When Ti2CSi (space group Pmmn, no. 59) is calculated with DFT-PBE, the conventional cell volume is 106.5 Å³ and the number of formula units Z is 2. When Zr2B2N (space group R-3m, no. 166) is calculated with DFT-r2SCAN, the conventional cell volume (hexagonal axes) is 165.4 Å³, the number of atoms in the cell is 15 and the volume per atom is 11.03 Å³. When Rh3SbTe5 (space group Cm, no. 8) is calculated with r2SCAN+rVV10, the conventional cell volume (18 atoms) is 424.3 Å³. We ran r2SCAN+rVV10 on Ag5Te4 (space group I4/m) and found that its conventional cell volume (Z = 2) is 428.2 Å³ and its volume per atom is 23.79 Å³. When Sc4Pt7Si2 (space group Pbam) is calculated with DFT-r2SCAN, the conventional cell volume (26 atoms) is 422.0 Å³. When BaHf(AsO4)2 (space group C2/m, no. 12) is calculated with DFT-r2SCAN, the conventional cell volume (Z = 2) is 381.4 Å³. We ran DFT-PBE on CoNiRh4S8 (space group F-43m, no. 216) and found that its conventional cell volume (56 atoms) is 913.2 Å³. When CaLaCuAl (space group F-43m, no. 216) is calculated with DFT-r2SCAN, the conventional cell volume (16 atoms) is 405.6 Å³ and the volume per atom is 25.35 Å³.